DFT-PBEsol run on In₃GaP₃Sb (Pmm2, no. 25) finished: unit cell volume = 206.9 Å³, number of atoms in the cell = 8
DFT-PBEsol run on FeRh₂Al (P4/mmm, no. 123) finished: unit cell volume (4 atoms) = 52.16 Å³
DFT-r2SCAN run on Ba₂MgC₆O₆N₆ (R-3, no. 148) finished: unit cell volume (hexagonal axes) = 717.6 Å³, number of formula units Z = 3, volume per atom = 11.39 Å³
DFT-PBE run on cubic strontium nickel tungstate finished: unit cell volume = 503.0 Å³, number of formula units Z = 4, volume per atom = 12.58 Å³
r2SCAN+rVV10 run on HfNi₄As₄ (P4/m, no. 83) finished: unit cell volume (18 atoms) = 264.8 Å³, volume per atom = 14.71 Å³
DFT-PBEsol run on Li₃Hf₂ZrSe₆ (P-31m, no. 162) finished: unit cell volume = 230.2 Å³, number of formula units Z = 1, volume per atom = 19.19 Å³
DFT (LDA) run on I-Cu2WS4 (I-42m) finished: unit cell volume (Z = 2) = 272.0 Å³, volume per atom = 19.43 Å³
PBE+D3(BJ) run on Mo₃WS₈ (Imm2, no. 44) finished: unit cell volume = 415.7 Å³, number of formula units Z = 2, volume per atom = 17.32 Å³
DFT-r2SCAN run on InGaPAs (R3m) finished: unit cell volume (hexagonal axes) = 582.3 Å³, number of formula units Z = 6
DFT-PBEsol run on TlInS2-II (R-3m) finished: unit cell volume (hexagonal axes) = 279.6 Å³, number of atoms in the cell = 12
rigid-ion Morse (force field) run on Ruddlesden-Popper distrontium stannate (I4/mmm, no. 139) finished: unit cell volume (14 atoms) = 210.4 Å³
DFT-r2SCAN run on KNaTeS₂ (Pmn2₁, no. 31) finished: unit cell volume (10 atoms) = 276.7 Å³
MACE-MPA-0 (machine-learned potential) run on Cu₂InSb (Pmma, no. 51) finished: unit cell volume (8 atoms) = 155.5 Å³
DFT-PBEsol run on RhPt (R-3m, no. 166) finished: unit cell volume (hexagonal axes, Z = 6) = 171.5 Å³
DFT-r2SCAN run on Zr₁₀Sn₃Sb₃ (P-62m, no. 189) finished: unit cell volume = 362.2 Å³, number of atoms in the cell = 16, volume per atom = 22.64 Å³
r2SCAN+rVV10 run on palladium dichloride (PdCl₂) (C2/m, no. 12) finished: unit cell volume = 137.4 Å³, number of formula units Z = 2
PBE+D3(BJ) run on ReWS4 (P-6m2) finished: unit cell volume (6 atoms) = 103.1 Å³
DFT (LDA) run on ZrTaNb₄N₆ (P-6m2, no. 187) finished: unit cell volume (12 atoms) = 127.4 Å³
r2SCAN+rVV10 run on VIr (C2/m, no. 12) finished: unit cell volume = 54.14 Å³, number of atoms in the cell = 4
DFT-r2SCAN run on Cs₂Li₄AsSb (Pmm2, no. 25) finished: unit cell volume (8 atoms) = 236.0 Å³, volume per atom = 29.50 Å³
DFT (LDA) run on Al3NPAs (P3m1) finished: unit cell volume (6 atoms) = 103.5 Å³
MACE-MPA-0 (machine-learned potential) run on GeNb2O6 (R3) finished: unit cell volume (hexagonal axes) = 1142 Å³, number of formula units Z = 9, volume per atom = 14.09 Å³
r2SCAN+U run on NaCrVO₅ (C2/c, no. 15) finished: unit cell volume = 377.0 Å³, number of formula units Z = 4, volume per atom = 11.78 Å³
mBEEF run on SrSn₂Sb₂ (C2/m, no. 12) finished: unit cell volume (10 atoms) = 324.5 Å³, volume per atom = 32.45 Å³